Simulation summary

According to SevenNet-0+D3(BJ) (machine-learned potential), orthorhombic CuSiO$_{3}$ [Pmma, #51] (remark: not the ground state) has a lowest optical phonon at the zone centre (negative if imaginary) of 55.36 cm⁻¹. According to r²SCAN, rhombohedral Ba$_{2}$NiHg [R3m, #160] (lattice parameters set to Ba$_{2}$NiZn values) has a lowest optical phonon at the zone centre (negative if imaginary) of 43.46 cm⁻¹. At the r²SCAN level, tetragonal La$_{4}$Ag$_{3}$Zn [P4/mmm, #123] (P = 2 GPa) shows a lowest optical phonon at the zone centre (negative if imaginary) of 39.09 cm⁻¹. According to MACE-MPA-0 (machine-learned potential), L12 TiCo3 [Pm-3m] (+0.75% biaxial strain in the (001) plane) has a lowest optical phonon at the zone centre (negative if imaginary) of 151.4 cm⁻¹. According to MACE-MPA-0 (machine-learned potential), tetragonal Rb$_{2}$LiTcO$_{4}$ [I$\bar{4}$, #82] has a lowest optical phonon at the zone centre (negative if imaginary) of 73.45 cm⁻¹. At the PBEsol level, monoclinic Ca$_{2}$Os$_{2}$Ge$_{2}$C [C2/m, #12] ([010]–[001] shear strain: +2.4%) shows a lowest optical phonon at the zone centre (negative if imaginary) of 103.9 cm⁻¹. According to HSE06+D3(BJ), trigonal Bi$_{4}$Sb$_{2}$S$_{3}$ [P$\bar{3}$m1, #164] has a lowest optical phonon at the zone centre (negative if imaginary) of -39.40 cm⁻¹. According to r2SCAN+D3(BJ)-ATM, orthorhombic KNa$_{2}$ZnH$_{5}$ [Immm, #71] (-1% biaxial strain parallel to (001)) has a lowest optical phonon at the zone centre (negative if imaginary) of 87.99 cm⁻¹, a mean electronic relative permittivity of 3.839 and a long-wavelength refractive index (mean over directions) of 1.959. According to SevenNet-l3i5 (machine-learned potential), tetragonal CuSc$_{3}$As$_{2}$Te$_{2}$ [P$\bar{4}$m2, #115] has a lowest optical phonon at the zone centre (negative if imaginary) of 23.23 cm⁻¹. According to r²SCAN, cubic MgLaCu$_{2}$ [Fm$\bar{3}$m, #225] (+1.2% biaxial strain parallel to (111)) has a lowest optical phonon at the zone centre (negative if imaginary) of 50.88 cm⁻¹. Experiment gives KF2H (I4/mcm) a refractive index of 1.327 (at 589 nm, least principal value). According to r²SCAN, hexagonal KF$_{2}$H [P6$_{3}$/mmc, #194] has a lowest optical phonon at the zone centre (negative if imaginary) of 19.18 cm⁻¹, a mean electronic relative permittivity of 1.671, a long-wavelength refractive index (mean over directions) of 1.293 and a birefringence (extraordinary less ordinary index) of 0.045. According to r²SCAN, Cd2TiSe2S2 [Fmm2] (on the lattice of Cd2SnSe2S2) has a lowest optical phonon at the zone centre (negative if imaginary) of 43.61 cm⁻¹, a mean electronic relative permittivity of 6.080 and a long-wavelength refractive index (mean over directions) of 2.466.